Computed values

Within r2SCAN meta-GGA, MnMgSi [No. 129] (+2.4% uniaxial deformation along [001]) (remark: doubtful) is found to have an orbital moment of the most magnetic element of 0.020 Bohr magnetons, a total energy per atom referenced to zero strain of 4.229 meV atom⁻¹ and a uniaxial normal stress (compression negative) of 3.461 GPa.